crystal	symmetry	theory	remark	result
monoclinic Mn4CoGa	C2/m	optPBE-vdW	doubtful; another spin order may be lower	total magnetic moment 2.58 μB per formula unit
cubic Ni2AlO4	Fd-3m	r2SCAN+U	-	magnetic moment 3.00 μB per formula unit